Task: estimate the HSE06 + SOC result for CsCu2Sc3Te6 (C2/m).
Answer: undoped conductivity over relaxation time (third, 300 K) 7.4e-05 ×10¹⁸ per Ω m s, undoped conductivity over relaxation time (third, 600 K) 0.020 ×10¹⁸ per Ω m s and undoped conductivity over relaxation time (third, 900 K) 0.16 ×10¹⁸ per Ω m s

Q: What does r2SCAN + SOC give for Li2SnSe3 (Cc)?
A: The undoped conductivity over relaxation time (best conducting, 900 K) is 0.00036 ×10¹⁸ per Ω m s, the undoped conductivity over relaxation time (second, 900 K) is 0.00013 ×10¹⁸ per Ω m s and the undoped conductivity over relaxation time (third, 900 K) is 7.7e-05 ×10¹⁸ per Ω m s.

Task: estimate the r2SCAN + SOC result for Mg2Rh5AlB2 (P4/mbm) (remark: The undoped crystal's own electrons and holes change the coefficient by 10 μV/K or more up to 10²¹ per cm³ at 300 K, up to 10²¹ at 600 K and up to 10²¹ at 900 K, and the second set's often at heavier doping and lower temperature too. Those values hang on the overlap, and on giving electrons and holes the same relaxation time. r2SCAN can close a real gap).
Answer: undoped conductivity over relaxation time (a, 300 K) 210 ×10¹⁸ per Ω m s, undoped conductivity over relaxation time (a, 600 K) 210 ×10¹⁸ per Ω m s, undoped conductivity over relaxation time (a, 900 K) 200 ×10¹⁸ per Ω m s, undoped conductivity over relaxation time (c, 300 K) 630 ×10¹⁸ per Ω m s, undoped conductivity over relaxation time (c, 600 K) 630 ×10¹⁸ per Ω m s and undoped conductivity over relaxation time (c, 900 K) 630 ×10¹⁸ per Ω m s

Q: What does r2SCAN + SOC give for CsK2Sb (Fm-3m)?
A: The undoped conductivity over relaxation time (900 K) is 0.0010 ×10¹⁸ per Ω m s.

Task: estimate the r2SCAN + SOC result for ZrCuAgTe3 (C2/m) (remark: The undoped crystal's own electrons and holes change the coefficient by 10 μV/K or more up to 10¹⁸ per cm³ at 300 K, up to 10¹⁹ at 600 K and up to 10²⁰ at 900 K, and the second set's often at heavier doping and lower temperature too. Those values hang on the gap, and on giving electrons and holes the same relaxation time. r2SCAN usually makes a gap too narrow. HSE06 gives these bands a gap of 0.54 eV).
Answer: undoped conductivity over relaxation time (best conducting, 300 K) 0.033 ×10¹⁸ per Ω m s, undoped conductivity over relaxation time (best conducting, 600 K) 1.1 ×10¹⁸ per Ω m s, undoped conductivity over relaxation time (best conducting, 900 K) 4.0 ×10¹⁸ per Ω m s, undoped conductivity over relaxation time (second, 300 K) 0.0076 ×10¹⁸ per Ω m s, undoped conductivity over relaxation time (second, 600 K) 0.25 ×10¹⁸ per Ω m s and undoped conductivity over relaxation time (second, 900 K) 0.99 ×10¹⁸ per Ω m s

Task: estimate the r2SCAN + SOC result for InBiBa2S5 (Cmc2_1).
Answer: undoped conductivity over relaxation time (900 K) 0.00026 ×10¹⁸ per Ω m s

Q: What does r2SCAN + SOC give for Sr2Ba2As2O (I4/mmm) (remark: The undoped crystal's own electrons and holes change the coefficient by 10 μV/K or more up to 10¹⁸ per cm³ at 900 K, and the second set's often at heavier doping and lower temperature too. Those values hang on the gap, and on giving electrons and holes the same relaxation time. r2SCAN usually makes a gap too narrow. HSE06 gives these bands a gap of 1.07 eV)?
A: The undoped conductivity over relaxation time (600 K) is 0.0012 ×10¹⁸ per Ω m s and the undoped conductivity over relaxation time (900 K) is 0.030 ×10¹⁸ per Ω m s.

Task: estimate the HSE06 + SOC result for In2CuAsTe2 (I-4m2).
Answer: undoped conductivity over relaxation time (a, 300 K) 0.00016 ×10¹⁸ per Ω m s, undoped conductivity over relaxation time (a, 600 K) 0.033 ×10¹⁸ per Ω m s, undoped conductivity over relaxation time (a, 900 K) 0.24 ×10¹⁸ per Ω m s, undoped conductivity over relaxation time (c, 600 K) 0.034 ×10¹⁸ per Ω m s and undoped conductivity over relaxation time (c, 900 K) 0.24 ×10¹⁸ per Ω m s

Task: estimate the r2SCAN + SOC result for ordered Hg0.5Zn0.5Te (Pmn2_1) (remark: The undoped crystal's own electrons and holes change the coefficient by 10 μV/K or more up to 10¹⁸ per cm³ at 600 K and up to 10¹⁹ at 900 K, and the second set's often at heavier doping and lower temperature too. Those values, of which some even have their sign reversed, hang on the gap, and on giving electrons and holes the same relaxation time. r2SCAN usually makes a gap too narrow. HSE06 gives these bands a gap of 0.72 eV).
Answer: undoped conductivity over relaxation time (300 K) 0.0012 ×10¹⁸ per Ω m s, undoped conductivity over relaxation time (600 K) 0.085 ×10¹⁸ per Ω m s and undoped conductivity over relaxation time (900 K) 0.43 ×10¹⁸ per Ω m s

Q: What does HSE06 + SOC give for Ba2MgBi2 (Ibam)?
A: The undoped conductivity over relaxation time (c, 300 K) is 0.00011 ×10¹⁸ per Ω m s, the undoped conductivity over relaxation time (c, 600 K) is 0.036 ×10¹⁸ per Ω m s and the undoped conductivity over relaxation time (c, 900 K) is 0.34 ×10¹⁸ per Ω m s.

Q: What does r2SCAN + SOC give for anti-Ruddlesden-Popper Bi2Ba4O (remark: The undoped crystal's own electrons and holes change the coefficient by 10 μV/K or more up to 10¹⁸ per cm³ at 600 K and up to 10¹⁹ at 900 K, and the second set's often at heavier doping and lower temperature too. Those values hang on the gap, and on giving electrons and holes the same relaxation time. r2SCAN usually makes a gap too narrow. HSE06 gives these bands a gap of 0.48 eV)?
A: The undoped conductivity over relaxation time (a, 300 K) is 0.0015 ×10¹⁸ per Ω m s, the undoped conductivity over relaxation time (a, 600 K) is 0.12 ×10¹⁸ per Ω m s, the undoped conductivity over relaxation time (a, 900 K) is 0.67 ×10¹⁸ per Ω m s, the undoped conductivity over relaxation time (c, 300 K) is 0.00014 ×10¹⁸ per Ω m s, the undoped conductivity over relaxation time (c, 600 K) is 0.013 ×10¹⁸ per Ω m s and the undoped conductivity over relaxation time (c, 900 K) is 0.082 ×10¹⁸ per Ω m s.

Q: What does HSE06 + SOC give for Al3AgAs2Te2 (P-4m2)?
A: The undoped conductivity over relaxation time (a, 900 K) is 0.0019 ×10¹⁸ per Ω m s and the undoped conductivity over relaxation time (c, 900 K) is 0.00010 ×10¹⁸ per Ω m s.

Task: estimate the r2SCAN + SOC result for Cu2SO4 (Fddd).
Answer: undoped conductivity over relaxation time (900 K) 0.00075 ×10¹⁸ per Ω m s

Q: What does HSE06 + SOC give for InBiS2 (C2/m)?
A: The undoped conductivity over relaxation time (third, 300 K) is 8.2 ×10¹⁸ per Ω m s, the undoped conductivity over relaxation time (third, 600 K) is 8.3 ×10¹⁸ per Ω m s and the undoped conductivity over relaxation time (third, 900 K) is 9.2 ×10¹⁸ per Ω m s.

Task: estimate the r2SCAN + SOC result for Ag2GeS3 (Imm2) (remark: The undoped crystal's own electrons and holes change the coefficient by 10 μV/K or more up to 10¹⁹ per cm³ at 300 K, up to 10²⁰ at 600 K and up to 10²⁰ at 900 K, and the second set's often at heavier doping and lower temperature too. Those values, of which some even have their sign reversed, hang on the gap, and on giving electrons and holes the same relaxation time. r2SCAN usually makes a gap too narrow. HSE06 gives these bands a gap of 0.80 eV).
Answer: undoped conductivity over relaxation time (c, 300 K) 0.055 ×10¹⁸ per Ω m s, undoped conductivity over relaxation time (c, 600 K) 0.54 ×10¹⁸ per Ω m s and undoped conductivity over relaxation time (c, 900 K) 1.3 ×10¹⁸ per Ω m s

Q: What does r2SCAN + SOC give for AgSn2As3 (Cc) (remark: The undoped crystal's own electrons and holes change the coefficient by 10 μV/K or more up to 10¹⁹ per cm³ at 300 K, up to 10²⁰ at 600 K and up to 10²⁰ at 900 K, and the second set's often at heavier doping and lower temperature too. Those values, of which some even have their sign reversed, hang on the overlap, and on giving electrons and holes the same relaxation time. r2SCAN can close a real gap. HSE06 gives these bands a gap of 0.04 eV)?
A: The undoped conductivity over relaxation time (300 K) is 3.3 ×10¹⁸ per Ω m s, the undoped conductivity over relaxation time (600 K) is 6.8 ×10¹⁸ per Ω m s and the undoped conductivity over relaxation time (900 K) is 12 ×10¹⁸ per Ω m s.

Task: estimate the r2SCAN + SOC result for Ge3Te2Se (Pmmn) (remark: The undoped crystal's own electrons and holes change the coefficient by 10 μV/K or more up to 10¹⁹ per cm³ at 600 K and up to 10²⁰ at 900 K, and the second set's often at heavier doping and lower temperature too. Those values hang on the gap, and on giving electrons and holes the same relaxation time. r2SCAN usually makes a gap too narrow. HSE06 gives these bands a gap of 0.44 eV).
Answer: undoped conductivity over relaxation time (300 K) 0.035 ×10¹⁸ per Ω m s, undoped conductivity over relaxation time (600 K) 1.2 ×10¹⁸ per Ω m s and undoped conductivity over relaxation time (900 K) 5.5 ×10¹⁸ per Ω m s

Q: What does HSE06 + SOC give for In3AsTeSe2 (Cm)?
A: The undoped conductivity over relaxation time (600 K) is 9.6e-05 ×10¹⁸ per Ω m s and the undoped conductivity over relaxation time (900 K) is 0.0063 ×10¹⁸ per Ω m s.

Q: What does HSE06 + SOC give for InBi3S6 (R3m)?
A: The undoped conductivity over relaxation time (a, 600 K) is 0.0020 ×10¹⁸ per Ω m s and the undoped conductivity over relaxation time (a, 900 K) is 0.050 ×10¹⁸ per Ω m s.

Task: estimate the r2SCAN + SOC result for Ga2GeTe (I-42d) (remark: The undoped crystal's own electrons and holes change the coefficient by 10 μV/K or more up to 10¹⁸ per cm³ at 900 K, and the second set's often at heavier doping and lower temperature too. Those values hang on the gap, and on giving electrons and holes the same relaxation time. r2SCAN usually makes a gap too narrow. HSE06 gives these bands a gap of 1.00 eV).
Answer: undoped conductivity over relaxation time (600 K) 0.0058 ×10¹⁸ per Ω m s and undoped conductivity over relaxation time (900 K) 0.11 ×10¹⁸ per Ω m s

Task: estimate the r2SCAN+U + SOC result for TiInF5 (Immm).
Answer: undoped conductivity over relaxation time (a, 900 K) 0.0010 ×10¹⁸ per Ω m s, undoped conductivity over relaxation time (b, 900 K) 9.3e-05 ×10¹⁸ per Ω m s and undoped conductivity over relaxation time (c, 900 K) 0.00033 ×10¹⁸ per Ω m s

Q: What does r2SCAN + SOC give for ordered Hf0.5Ti0.5S2 (C2/m) (remark: The undoped crystal's own electrons and holes change the coefficient by 10 μV/K or more up to 10¹⁸ per cm³ at 600 K and up to 10¹⁹ at 900 K, and the second set's often at heavier doping and lower temperature too. Those values hang on the gap, and on giving electrons and holes the same relaxation time. r2SCAN usually makes a gap too narrow. HSE06 gives these bands a gap of 1.09 eV)?
A: The undoped conductivity over relaxation time (third, 300 K) is 6.1e-05 ×10¹⁸ per Ω m s, the undoped conductivity over relaxation time (third, 600 K) is 0.050 ×10¹⁸ per Ω m s and the undoped conductivity over relaxation time (third, 900 K) is 0.62 ×10¹⁸ per Ω m s.

Task: estimate the r2SCAN + SOC result for AlCuTeSe (Cc).
Answer: undoped conductivity over relaxation time (best conducting, 900 K) 0.00056 ×10¹⁸ per Ω m s, undoped conductivity over relaxation time (second, 900 K) 0.00053 ×10¹⁸ per Ω m s and undoped conductivity over relaxation time (third, 900 K) 0.00051 ×10¹⁸ per Ω m s

Q: What does HSE06 + SOC give for Cu4Na2S3 (C2/m)?
A: The undoped conductivity over relaxation time (best conducting, 600 K) is 0.0037 ×10¹⁸ per Ω m s, the undoped conductivity over relaxation time (best conducting, 900 K) is 0.088 ×10¹⁸ per Ω m s, the undoped conductivity over relaxation time (second, 600 K) is 0.0022 ×10¹⁸ per Ω m s, the undoped conductivity over relaxation time (second, 900 K) is 0.050 ×10¹⁸ per Ω m s, the undoped conductivity over relaxation time (third, 600 K) is 0.00094 ×10¹⁸ per Ω m s and the undoped conductivity over relaxation time (third, 900 K) is 0.017 ×10¹⁸ per Ω m s.